Computed values

HSE06 gives Sc₂RhPd intermetallic in Immm, no. 71 a cell volume (Z = 2) of 137.7 Å³ and a volume per atom of 17.22 Å³.

r²SCAN gives the sodium bismuth sulfide NaBiS₂ in I4₁/amd, no. 141 a cell volume (Z = 4) of 372.5 Å³.

r²SCAN gives Zr4TcZn3 in Im-3m a cell volume (16 atoms) of 291.5 Å³.

PBEsol predicts that delta1-MoN has a cell volume of 19.83 Å³ and a number of formula units Z of 1.

r²SCAN gives YIn2Sn in P4/mmm a cell volume (Z = 1) of 100.3 Å³.

MS1 predicts that Si in Ia-3, no. 206 has a cell volume (16 atoms) of 292.3 Å³ and a volume per atom of 18.27 Å³.

MACE-MPA-0 (machine-learned potential) gives Sc₃Ru₃Ge₂Si in P-62m, no. 189 a cell volume (Z = 1) of 144.3 Å³ and a volume per atom of 16.03 Å³.

PBEsol predicts that the molybdenum nitride Mo₄N₃ in R-3m, no. 166 has a cell volume (hexagonal axes) of 224.1 Å³ and a number of formula units Z of 3.

r²SCAN+rVV10 predicts that YbMg₂Bi₂ intermetallic in P-3m1, no. 164 has a cell volume (Z = 1) of 146.1 Å³.

PBEsol gives the gallium aluminum arsenide GaAl₂As₃ in P3m1, no. 156 a cell volume of 137.1 Å³ and a number of atoms in the cell of 6.

PET-OMat-S (machine-learned potential) predicts that Mg₄SSeTe₂ in Amm2, no. 38 has a cell volume of 470.8 Å³ and a number of formula units Z of 2.

r²SCAN predicts that Ta3Si5C8 in P-4 has a cell volume (Z = 1) of 188.5 Å³.

PBEsol predicts that the potassium magnesium antimonide KMgSb in P4/nmm, no. 129 has a cell volume (Z = 2) of 187.8 Å³.

MACE-MPA-0 (machine-learned potential) predicts that VPd₆Au₂ intermetallic in C2/m, no. 12 has a cell volume of 283.1 Å³, a number of formula units Z of 2 and a volume per atom of 15.73 Å³.

r²SCAN gives the cesium rubidium potassium fluoride Cs₃Rb₄KF₈ in R-3m, no. 166 a cell volume (hexagonal axes) of 1142 Å³ and a number of formula units Z of 3.

r²SCAN gives Ni₅Sn intermetallic in Cmmm, no. 65 a cell volume (12 atoms) of 142.9 Å³ and a volume per atom of 11.91 Å³.

r²SCAN predicts that TaFe2Ru9Ga2Al4 in P-1 has a cell volume of 243.0 Å³, a number of atoms in the cell of 18 and a volume per atom of 13.50 Å³.

r²SCAN+D3(BJ)+SOC gives HgGaF4 in P-1 a cell volume (12 atoms) of 169.2 Å³.

r²SCAN predicts that LuPb2 in I4/mmm has a cell volume of 167.6 Å³ and a number of atoms in the cell of 6.

LAK gives Fe₃PtPd₂ intermetallic in P4/mmm, no. 123 a cell volume of 87.46 Å³, a number of formula units Z of 1 and a volume per atom of 14.58 Å³.

r²SCAN+rVV10 predicts that the cadmium zinc oxide CdZn₂O₃ in Cc, no. 9 has a cell volume of 311.3 Å³ and a number of formula units Z of 4.

PBE gives Mg2STe in R3m a cell volume (hexagonal axes) of 339.9 Å³ and a number of formula units Z of 3.

PBEsol gives the hafnium copper germanide HfCuGe in I4/mmm, no. 139 a cell volume of 187.2 Å³ and a number of formula units Z of 4.

PBE gives CsAlBrF₂ in Imm2, no. 44 a cell volume of 626.1 Å³, a number of formula units Z of 4 and a volume per atom of 31.30 Å³.